Simulation summary

monoclinic TaTeSe (space group C2/m) by r²SCAN+D4 => calculated band-gap energy 0.00 eV